First-principles data

| compound | symmetry | case | theory | remark | electron effective mass [m_e] |
|---|---|---|---|---|---|
| CaSb2O4 | I4/mmm | - | TASK | - | 0.34 |
| C14H12CdN6O6 | P21/c | - | r²SCAN+rVV10 | - | 4.10 |
| ZnBeS2 | R3m | - | r2SCAN meta-GGA | - | 0.41 |
| ZnHfO3 | R3c | - | DFT (PBEsol) | - | 0.39 |
| K2PbHgI4 | C2/m | - | r²SCAN+rVV10 | - | 0.68 |
| MgHg2Be2S5 | I-4m2 | - | r2SCAN meta-GGA | - | 0.21 |
| C14H12N2Se4 | P-1 | at 2 GPa | rVV10 | doubtful: the gap is so narrow that the bands may be inverted | 0.71 |
| calcium tungstate (CaWO4) | I41/a | - | SCAN | - | 3.28 |